DFT results

SrHgAl in Pnma
functional: r2SCAN meta-GGA
total magnetic moment: 0.00 μB/formula unit

HgV$_2$O$_6$ in No. 12
functional: r²SCAN+rVV10
total magnetic moment: 0.00 μB/formula unit

Hf$_3$TiN$_2$ in No. 38
functional: r2SCAN meta-GGA
total magnetic moment: 0.00 μB/formula unit

SrCu2O4 in Fmmm
functional: r2SCAN meta-GGA
total magnetic moment: 0.00 μB/formula unit

Sc6RhAs2 in P-62m
functional: r2SCAN meta-GGA
total magnetic moment: 3.79 μB/formula unit

KCeCdSe$_3$ in No. 63
functional: r²SCAN+rVV10
total magnetic moment: 0.00 μB/formula unit

HfVGe in No. 139
functional: r2SCAN meta-GGA
total magnetic moment: 0.00 μB/formula unit

Zn2GaO3(NO3) in Pbca
functional: r²SCAN+rVV10
total magnetic moment: 0.00 μB/formula unit

BaSrRu$_2$O$_6$ in No. 44
functional: DFT (PBEsol)
remark: another spin order may be lower
total magnetic moment: 3.34 μB/formula unit

Zr$_3$Ir$_3$SiP$_2$ in No. 189
functional: r2SCAN meta-GGA
remark: the magnetic order is undecided
total magnetic moment: 0.59 μB/formula unit

CoIn$_2$Cu in No. 123
functional: optPBE-vdW
remark: not the ground state
total magnetic moment: 0.68 μB/formula unit

Mn3VS8 in P63mc
functional: r2SCAN meta-GGA
total magnetic moment: 10.00 μB/formula unit

NaZnGe in No. 129
functional: r2SCAN meta-GGA
total magnetic moment: 0.00 μB/formula unit

BaMoO$_3$ in No. 8
functional: r²SCAN+U
total magnetic moment: 0.00 μB/formula unit

TmIrPd8 in P4/m
functional: r2SCAN meta-GGA
remark: 4f moments left out; the magnetic order is undecided
total magnetic moment: 0.53 μB/formula unit

Mg$_2$InGaO$_5$ in No. 186
functional: r2SCAN meta-GGA
total magnetic moment: 0.00 μB/formula unit

YHf$_2$W$_3$Re$_3$ in No. 164
functional: r2SCAN meta-GGA
total magnetic moment: 0.00 μB/formula unit

Ca2AsI in R-3m
functional: r²SCAN+rVV10
total magnetic moment: 0.00 μB/formula unit

BiVO$_3$ in No. 161
functional: DFT (PBEsol)
total magnetic moment: 2.0 μB/formula unit

Re10Ga11Si9 in P2
functional: r2SCAN meta-GGA
total magnetic moment: 0.00 μB/formula unit

Pt$_2$Al$_2$Si in No. 164
functional: r2SCAN meta-GGA
total magnetic moment: 0.00 μB/formula unit

Ga$_2$Te$_{11}$(NH$_2$)$_2$ in No. 1
functional: HSE06+D3
total magnetic moment: 0.00 μB/formula unit

Na$_4$CoBr$_6$ in No. 9
functional: r²SCAN+U+rVV10
total magnetic moment: 0.00 μB/formula unit

Cu$_4$InSn in No. 216
functional: r2SCAN meta-GGA
total magnetic moment: 0.00 μB/formula unit

TaNbS$_3$ in No. 182
functional: r2SCAN meta-GGA
total magnetic moment: 0.00 μB/formula unit

Ba2CuMoO6 in C2
functional: r²SCAN+U
total magnetic moment: 0.00 μB/formula unit

Mg$_{16}$Al$_{12}$Sn in No. 217
functional: r2SCAN meta-GGA
total magnetic moment: 0.00 μB/formula unit

MgCu$_3$Zn$_2$ in No. 123
functional: r2SCAN meta-GGA
total magnetic moment: 0.00 μB/formula unit

Cu3Sn in P63/mmc
functional: r2SCAN meta-GGA
total magnetic moment: 0.00 μB/formula unit

Na$_3$Au$_3$As$_2$ in No. 166
functional: r2SCAN meta-GGA
total magnetic moment: 0.00 μB/formula unit

Ca$_5$Si$_2$N$_6$ in No. 12
functional: r2SCAN meta-GGA
total magnetic moment: 0.00 μB/formula unit

Sc$_2$Hf$_3$C$_2$N$_3$ in No. 139
functional: r2SCAN meta-GGA
total magnetic moment: 0.00 μB/formula unit